Within r2SCAN, CsBa2InPa2O9 (space group Amm2) is found to have a mass density of 7.49 g/cm^3, a formation energy with respect to competing phases of 18 meV atom⁻¹ and a cohesive energy of 6.21 eV per atom.